Simulation summary

Ra₂PaAs₃ [C2/m]; r²SCAN+rVV10; cell volume (24 atoms) 805.7 Å³
AgTa₃O₈ [Pmmn]; SevenNet-l3i5 (machine-learned potential); volume of the conventional unit cell 351.7 Å³; number of formula units Z 2; volume per atom 14.65 Å³
Sr₂HfTe₄ [Pbam]; DFT (r2SCAN); unit-cell volume 494.3 Å³; number of atoms in the cell 14
Na3Mn2CrTe6 [C2/m]; r²SCAN+rVV10; unit cell volume 633.1 Å³; number of formula units Z 2
zinc-blende SiSn; rev-vdW-DF2; unit cell volume 225.2 Å³; number of formula units Z 4
Ag₂CdSiTeSe₃ [Cm]; r²SCAN+rVV10; conventional cell volume 424.6 Å³; number of formula units Z 2
Ca₄NiO₆ [R-3c]; DFT (PBEsol); volume of the conventional unit cell (hexagonal axes) 784.3 Å³; number of atoms in the cell 66
MgCd4O5 [R3m]; DFT (PBE); cell volume V (hexagonal axes) 482.7 Å³; number of atoms in the cell 30; volume per atom 16.09 Å³